Computed values

Within HSE06+D3(BJ), HfZr2S2Se2Te2 (space group Cm, monoclinic) is found to have a density of states within about 0.2 eV of the Fermi level of 0.045 states/eV per atom.
Within r2SCAN meta-GGA, the (110) surface of Ba2SrMg (space group P4mm) (6.0 Å film) is found to have a density of states within about 0.2 eV of the Fermi level of 1.282 states/eV per atom.
Nb5Ni (space group Cmmm, orthorhombic) (under biaxial strain of -2% in the (001) plane) was studied in HSE06 hybrid DFT, where its density of states within about 0.2 eV of the Fermi level equals 0.716 states/eV per atom, its energy relative to the unstrained cell equals 12.12 meV/atom and its mean in-plane stress, positive in tension equals -5.610 GPa.
Within DFT (PBEsol), YPdAl5 (space group P4/mmm) (+1% uniaxial strain along [100], other dimensions held) is found to have a density of states within about 0.2 eV of the Fermi level of 0.314 states/eV per atom, an energy relative to the unstrained cell of 1.039 meV/atom and a uniaxial stress, positive in tension of 1.862 GPa.
Within DFT (PBEsol), Mn2Pt5Co (space group P3m1, trigonal) is found to have a density of states within about 0.2 eV of the Fermi level of 1.262 states/eV per atom, a spin polarisation near the Fermi level of 22.78 % and a largest spin moment on one atom of 3.525 μB.
Within MS-PBEl, CaFeCoC2 (space group I-4m2, tetragonal) is found to have a density of states within about 0.2 eV of the Fermi level of 0.409 states/eV per atom.
PtSe4 (space group P21/c, monoclinic) was studied in rVV10, where its density of states within about 0.2 eV of the Fermi level equals 0.315 states/eV per atom, its shear modulus (Hill average) equals 15.73 GPa, its Young's modulus (Hill average) equals 41.40 GPa and its Poisson's ratio (Hill average) equals 0.316.
Within PBEsol+SOC, Y2CuGa (space group P4/mmm, tetragonal) is found to have a density of states within about 0.2 eV of the Fermi level of 0.743 states/eV per atom and a mean Fermi velocity of 3.288 10⁵ m/s.
Within HSE06 hybrid DFT, WAg5 (space group R32, rhombohedral) is found to have a density of states within about 0.2 eV of the Fermi level of 0.679 states/eV per atom, a shear modulus (Hill average) of 34.93 GPa, a Young's modulus (Hill average) of 95.93 GPa, an elastic constant C11 of 215.1 GPa, an elastic constant C12 of 112.2 GPa and an elastic constant C13 of 75.55 GPa.
Within HSE06 hybrid DFT, Zr3NbN4 (space group Pmm2, orthorhombic) is found to have a density of states within about 0.2 eV of the Fermi level of 0.313 states/eV per atom.
GaB4NP4 (space group R3m) was studied in HISS, where its density of states within about 0.2 eV of the Fermi level equals 0.060 states/eV per atom.
Within DFT (PBEsol), CrFe3PtNi (space group Pm) (remark: doubtful) is found to have a density of states within about 0.2 eV of the Fermi level of 1.070 states/eV per atom, a spin polarisation near the Fermi level of -18.51 % and a largest spin moment on one atom of 2.450 μB.
Y2SiS (space group R-3m, rhombohedral) was studied in HSEsol, where its density of states within about 0.2 eV of the Fermi level equals 0.205 states/eV per atom, its mean Fermi velocity equals 5.533 10⁵ m/s, its shear modulus (Hill average) equals 47.21 GPa, its Young's modulus (Hill average) equals 117.8 GPa, its elastic constant C11 equals 126.7 GPa and its elastic constant C12 equals 49.56 GPa.
Within DFT (PBEsol), TiRu5 (space group P-62m) is found to have a density of states within about 0.2 eV of the Fermi level of 1.216 states/eV per atom, a Drude plasma energy (mean over directions) of 4.763 eV, a Drude plasma energy (in the basal plane) of 4.537 eV, a Drude plasma energy (along c) of 5.184 eV, a resistivity times mean free path, ρλ (mean over directions) of 7.147 10⁻¹⁶ Ω m² and a resistivity times mean free path, ρλ (in the basal plane) of 8.163 10⁻¹⁶ Ω m².
Mg2TiAl (space group P4/mmm, tetragonal) (constrained to the Mg2TiSn lattice) was studied in r2SCAN meta-GGA, where its density of states within about 0.2 eV of the Fermi level equals 0.582 states/eV per atom, its mean Fermi velocity equals 3.797 10⁵ m/s, its Drude plasma energy (mean over directions) equals 3.712 eV, its Drude plasma energy (in the basal plane) equals 3.887 eV, its Drude plasma energy (along c) equals 3.334 eV and its resistivity times mean free path, ρλ (mean over directions) equals 16.84 10⁻¹⁶ Ω m².
Within SG4, GeSi7C2 (space group R3m, rhombohedral) (at 2 gigapascals) is found to have a density of states within about 0.2 eV of the Fermi level of 0.149 states/eV per atom.
MgAu3In2 (space group P-3m1, trigonal) was studied in rMS-RPBEl, where its density of states within about 0.2 eV of the Fermi level equals 0.298 states/eV per atom.
LaCoNiAs2 (space group I-4m2, tetragonal) (-1% axial strain in the [001] direction) was studied in r2SCAN meta-GGA (remark: doubtful: it relaxed to a cell whose proportions differ from the given one's by over 8%), where its density of states within about 0.2 eV of the Fermi level equals 0.444 states/eV per atom, its spin polarisation near the Fermi level equals -0.06 %, its largest spin moment on one atom equals 1.417 μB, its energy relative to the unstrained cell equals 0.291 meV/atom and its uniaxial stress, positive in tension equals -0.590 GPa.
La3Ga2 (space group I4/mmm, tetragonal) (under biaxial strain of +1.5% in the (001) plane) was studied in DFT (PBEsol), where its density of states within about 0.2 eV of the Fermi level equals 1.120 states/eV per atom, its energy relative to the unstrained cell equals 1.494 meV/atom and its mean in-plane stress, positive in tension equals 0.554 GPa.
Ca4La4IrRu (space group I4/mmm, tetragonal) was studied in DFT (PBEsol), where its density of states within about 0.2 eV of the Fermi level equals 0.894 states/eV per atom.
Within r²SCAN+rVV10, ScNiCu (space group Cmcm, orthorhombic) is found to have a density of states within about 0.2 eV of the Fermi level of 0.668 states/eV per atom.
Within mBEEF, Sr3PtIn3Sn2 (space group P-62m, hexagonal) (+0.5% axial strain in the [0001] direction) is found to have a density of states within about 0.2 eV of the Fermi level of 0.367 states/eV per atom.
Within DFT (PBEsol), Hf2AuAg (space group Pmma, orthorhombic) is found to have a density of states within about 0.2 eV of the Fermi level of 0.503 states/eV per atom.
CuNi5Sb2 (space group I4/mmm, tetragonal) was studied in r2SCAN meta-GGA, where its density of states within about 0.2 eV of the Fermi level equals 0.869 states/eV per atom.